Calculations on KYMo2O8 in P-3m1 with DFT-r2SCAN yield a Mo–O nearest-neighbor distance of 1.72 Å, an Y–O nearest-neighbor distance of 2.24 Å and a K–O nearest-neighbor distance of 2.87 Å.
Calculations on intermetallic La₃Y₂Mg in P4/mmm with DFT-r2SCAN yield a La–Mg nearest-neighbor distance of 3.42 Å and a La–Y nearest-neighbor distance of 3.66 Å.
Calculations on intermetallic V₇Co in I4/mmm with DFT-r2SCAN yield a distance between nearest vanadium atoms of 2.53 Å and a V–Co nearest-neighbor distance of 2.54 Å.
With DFT-r2SCAN, we obtain for intermetallic MnPt₅Zn₆ in Cmmm a Pt–Zn nearest-neighbor distance of 2.63 Å and a Mn–Zn nearest-neighbor distance of 2.71 Å.
Calculations on ScTe in P-6m2 with r2SCAN+rVV10 yield a Sc–Te nearest-neighbor distance of 2.96 Å.
Calculations on ordered Hf₀.₂Ti₀.₈Rh in P4/mmm with DFT-r2SCAN yield a Ti–Rh nearest-neighbor distance of 2.62 Å and a Hf–Rh nearest-neighbor distance of 2.90 Å.
Calculations on intermetallic Ti₂CoNi₉ in P4/mmm with DFT-r2SCAN yield a Co–Ni nearest-neighbor distance of 2.47 Å, a distance between nearest nickel atoms of 2.47 Å and a Ti–Ni nearest-neighbor distance of 2.51 Å.
Calculations on lead tungstate-III with DFT-r2SCAN yield a W–O nearest-neighbor distance of 1.75 Å and a Pb–O nearest-neighbor distance of 2.38 Å.
With DFT-r2SCAN, we obtain for iron indium zirconium selenide (FeInZrSe₃) in Cmcm a Fe–Se nearest-neighbor distance of 2.42 Å, a Zr–Se nearest-neighbor distance of 2.74 Å and an In–Se nearest-neighbor distance of 3.25 Å.
Calculations on cesium neptunium vanadium oxide (CsNpV₂O₈) in C2/m with r2SCAN+U yield a V–O nearest-neighbor distance of 1.61 Å, a Np–O nearest-neighbor distance of 2.04 Å and a Cs–O nearest-neighbor distance of 3.22 Å.
With DFT-r2SCAN, we obtain for La2RuPt3As4 in P-4m2 a Pt–As nearest-neighbor distance of 2.50 Å, a Ru–As nearest-neighbor distance of 2.56 Å and a La–As nearest-neighbor distance of 3.32 Å.
Calculations on copper palladium oxide (Cu₃Pd₄O₁₂) in Im3̄ with DFT-r2SCAN yield a Cu–O nearest-neighbor distance of 1.84 Å and a Pd–O nearest-neighbor distance of 2.00 Å.
Calculations on intermetallic Hf₂Rh₃Sn in P3̄m1 with DFT-r2SCAN yield a Hf–Rh nearest-neighbor distance of 2.68 Å and a Rh–Sn nearest-neighbor distance of 2.85 Å.
Calculations on intermetallic TaIr₇ in Fm3̄m with DFT-r2SCAN yield a distance between nearest iridium atoms of 2.74 Å and a Ta–Ir nearest-neighbor distance of 2.74 Å.
Calculations on strontium rhodium phosphide (Sr₃RhP₂) in Pnma with r2SCAN+rVV10 yield a Rh–P nearest-neighbor distance of 2.45 Å, a Sr–Rh nearest-neighbor distance of 3.01 Å and a Sr–P nearest-neighbor distance of 3.05 Å.
With r2SCAN+rVV10, we obtain for GaSn4Se6 in Cc a Ga–Se nearest-neighbor distance of 2.37 Å and a Sn–Se nearest-neighbor distance of 2.64 Å.
With DFT-r2SCAN, we obtain for Ba2Zn(PO4)2 in C2/m a P–O nearest-neighbor distance of 1.52 Å, a Zn–O nearest-neighbor distance of 1.99 Å and a Ba–O nearest-neighbor distance of 2.64 Å.
With DFT-r2SCAN, we obtain for intermetallic Sc₆RhBi₂ in P6̄2m a Sc–Rh nearest-neighbor distance of 2.70 Å and a Sc–Bi nearest-neighbor distance of 3.06 Å.
With DFT-r2SCAN, we obtain for intermetallic Ti₆FeRh in I4/mmm a Ti–Fe nearest-neighbor distance of 2.63 Å, a Ti–Rh nearest-neighbor distance of 2.63 Å and a distance between nearest titanium atoms of 2.81 Å.
With r2SCAN+rVV10, we obtain for LaTeCl in P4/nmm a La–Cl nearest-neighbor distance of 3.02 Å and a La–Te nearest-neighbor distance of 3.29 Å.
Calculations on Ba6PtSb2 in P-62m with r2SCAN+rVV10 yield a Ba–Pt nearest-neighbor distance of 3.30 Å and a Ba–Sb nearest-neighbor distance of 3.51 Å.
With r2SCAN+rVV10, we obtain for potassium silver chloride (K₃Ag₂Cl₆) in I4/mmm an Ag–Cl nearest-neighbor distance of 2.50 Å and a K–Cl nearest-neighbor distance of 3.03 Å.
With r2SCAN+rVV10, we obtain for cesium americium iodide (CsAmI₃) in Cmcm an Am–I nearest-neighbor distance of 3.19 Å and a Cs–I nearest-neighbor distance of 3.83 Å.
Calculations on zirconium iron boride (ZrFe₅B₂) in Immm with DFT-r2SCAN yield a Fe–B nearest-neighbor distance of 2.18 Å and a Zr–B nearest-neighbor distance of 2.59 Å.
With DFT-r2SCAN, we obtain for titanium ruthenium selenide (Ti₃RuSe₆) in R3̄ a Ru–Se nearest-neighbor distance of 2.52 Å and a Ti–Se nearest-neighbor distance of 2.56 Å.
Calculations on USeS in Pnma with DFT-r2SCAN yield a U–S nearest-neighbor distance of 2.75 Å and a U–Se nearest-neighbor distance of 3.06 Å.
With DFT-r2SCAN, we obtain for Pd6CuAl in P4/mmm a Pd–Al nearest-neighbor distance of 2.72 Å, a distance between nearest palladium atoms of 2.72 Å and a Pd–Cu nearest-neighbor distance of 2.73 Å.
Calculations on iron nickel phosphide (FeNiP₄) in P2/m with DFT-r2SCAN yield a Fe–P nearest-neighbor distance of 2.21 Å, a distance between nearest phosphorus atoms of 2.21 Å and a Ni–P nearest-neighbor distance of 2.27 Å.
Calculations on barium nickel nitride (Ba₂Ni₃N₂) in Aea2 with DFT-r2SCAN yield a Ni–N nearest-neighbor distance of 1.77 Å and a Ba–N nearest-neighbor distance of 2.83 Å.
With r2SCAN+rVV10, we obtain for C₂H₁₀Li₂N₂O₈S₂ in C2/c a N–H nearest-neighbor distance of 1.03 Å, a C–H nearest-neighbor distance of 1.09 Å, an O–S nearest-neighbor distance of 1.46 Å and a Li–O nearest-neighbor distance of 1.90 Å.
With r2SCAN+U, we obtain for titanium vanadium oxide (TiVO₄) in C2/m a V–O nearest-neighbor distance of 1.67 Å and a Ti–O nearest-neighbor distance of 1.85 Å.
Calculations on scandium chromium fluoride (ScCrF₆) in Fm3̄m with r2SCAN+U yield a Cr–F nearest-neighbor distance of 1.91 Å and a Sc–F nearest-neighbor distance of 2.01 Å.